Computed values

| Compound | Symmetry | Theory | Result |
|---|---|---|---|
| ZnH₂P₂O₇ | C2/c | r²SCAN | mean Zn Bader volume 8.8 Å^3; mean H Bader volume 1.3 Å^3; mean P Bader volume 2.8 Å^3; mean O Bader volume 15.0 Å^3 |
| Pd₉Al₂Sb | P4/mmm | r²SCAN | mean Pd Bader volume 16.6 Å^3; mean Al Bader volume 7.5 Å^3; mean Sb Bader volume 16.7 Å^3 |